DFT results

Within r²SCAN+rVV10, a neutral sulfur-site vacancy (site 3 of 4) in zirconium molybdenum sulfide (ZrMoS4) (P-3m1) (48-atom cell, from the pure elements) is found to have a formation enthalpy of 3.8 eV.
Within hybrid DFT (HSE06), WPt2 intermetallic (Immm) is found to have a volume of 15 Å³ per atom.